DFT results

Calculations on tetragonal MgZnSe2 (I-42d) with r2SCAN+rVV10 yield a total magnetic moment of 0.00 μB/formula unit. Calculations on NaCl-type BaPo with DFT-r2SCAN yield a magnetic moment of 0.00 μB/formula unit. Calculations on trigonal HgMnTe2 (P3m1) with LDA+SOC (remark: not the ground state) yield a total magnetic moment of 4.88 μB per formula unit. With r2SCAN+D4, we obtain for triclinic HgVO3 (P-1) a net moment of 0.00 μB/formula unit. With r2SCAN+U, we obtain for tetragonal BiCoO3 (P4mm) a total magnetization per formula unit of 0.00 Bohr magnetons. Calculations on trigonal AgRhSe2 (P-3m1) with r2SCAN+rVV10 yield a magnetic moment of 0.00 μB per formula unit. Calculations on rhombohedral RbPd4As2 (R-3m) with DFT-r2SCAN yield a total spin moment per formula unit of 0.00 μB. With SCAN+rVV10, we obtain for monoclinic CaMnSe2O8 (C2/m) (remark: another spin order may be lower) a total magnetic moment of 5.00 μB/formula unit. Calculations on tetragonal NbIn9 (P4/nmm) with DFT-r2SCAN yield a net magnetic moment of 0.00 μB per formula unit. Calculations on tetragonal BaSrRuTiO6 (P4/nmm) with DFT (LDA) yield a magnetic moment per formula unit of 0.45 μB. Calculations on Ca2GaSi3 (P3m1) with r2SCAN+rVV10 yield a total magnetic moment of 0.00 μB/formula unit. Calculations on monoclinic LiNb2O5 (Cc) with DFT-r2SCAN (remark: the magnetic order is undecided) yield a total spin moment of 1.00 μB/formula unit. Calculations on Fe6InGe (P4/mmm) with DFT-r2SCAN (remark: another spin order may be lower) yield a magnetic moment per formula unit of 15.35 μB. With DFT (LDA), we obtain for CsCl-type CoSi a net magnetic moment of 0.51 μB per formula unit. With DFT-PBE, we obtain for hexagonal ScVC2 (P63/mmc) a magnetic moment per formula unit of 0.00 μB. Calculations on tetragonal MgCd2ZnTe4 (I-4) with HSEsol yield a magnetic moment of 0.00 μB/formula unit. With DFT-r2SCAN, we obtain for orthorhombic FeCoPtNi (Pmmm) a total magnetization of 6.13 μB per formula unit. Calculations on Ba2Ti3TaAs4O2 (Cmmm) with DFT-r2SCAN yield a magnetic moment of 0.00 μB/formula unit. Calculations on tetragonal CuGaGeS4 (I-4) with DFT-HSE06 yield a total magnetic moment of 0.00 μB/formula unit. Calculations on rock-salt GdSb with r2SCAN+rVV10 yield a net magnetic moment of 0.00 μB per formula unit. Calculations on orthorhombic LaScHfO5 (Fdd2) with DFT-r2SCAN yield a net moment per formula unit of 0.00 μB. Calculations on tetragonal Fe4NiPt5 (P4/mmm) with DFT-r2SCAN yield a net moment per formula unit of 15.5 μB. With DFT-r2SCAN, we obtain for monoclinic V5ReH3 (Cm) a magnetic moment of 0.00 μB/formula unit. With DFT-PBEsol, we obtain for tetragonal Fe2B (I4/mcm) a net moment of 3.27 μB/formula unit. Calculations on NaSrVO4 (P21/c) with DFT-r2SCAN yield a net moment of 0.00 μB/formula unit. Calculations on orthorhombic SmMgCo (Cmcm) with DFT-r2SCAN (remark: 4f moments left out) yield a net magnetic moment of 0.00 μB per formula unit. Calculations on AlTi2N3 (P-3m1) with DFT-r2SCAN yield a total magnetization of 0.28 μB per formula unit. With DFT-r2SCAN, we obtain for Sc2MoO5 (P-1) a magnetic moment of 0.00 μB/formula unit. Calculations on orthorhombic PbSc2S4 (Pnma) with r2SCAN+rVV10 yield a total magnetization of 0.00 μB per formula unit. With DFT-r2SCAN, we obtain for trigonal Sc3Be8P8 (P-3m1) a total spin moment of 0.00 μB/formula unit. Calculations on K2LiVO4 (P21) with DFT-r2SCAN yield a total magnetic moment per formula unit of 0.00 μB. Calculations on orthorhombic CoPt2Cu (Pmmm) with SCAN yield a total magnetization of 2.66 μB per formula unit.